DFT results

| Crystal | Space group | Functional | Result |
|---|---|---|---|
| K4IrO4 | C2/m | HSE06 | calculated band-gap energy 2.40 eV |
| Y2Co5GaB2 | P4/mbm, no. 127 | r2SCAN | first-neighbor distance r(Co–B) 2.10 Å; first-neighbor distance r(Y–B) 2.60 Å; first-neighbor distance r(Co–Ga) 2.62 Å |